{"compound": "Mg₆Ga₅Ge", "space_group": "Cmmm", "method": "DFT-r2SCAN", "energy above hull (E_hull) [meV/atom]": 97, "cohesive energy Ec [eV atom⁻¹]": 2.48, "N(EF) [per eV per atom]": 0.34, "Sommerfeld parameter γ from the bare DOS at EF [mJ/(mol K²)]": 9.5, "mass density [g/cm^3]": 4.24}